First-principles data

Within r2SCAN meta-GGA, orthorhombic HfTiPd₂Ni₂Al₂ (Pmn2₁) (ε_biax = +1% in the (001) plane) is found to have a longest Al bond length in the first coordination shell of 3.127 Å and a (001) out-of-plane strain of -1.338 %.
Within r2SCAN meta-GGA, orthorhombic Ru₂Ni₃Al₃Si₂ (Amm2) is found to have a longest Al bond length in the first coordination shell of 2.940 Å.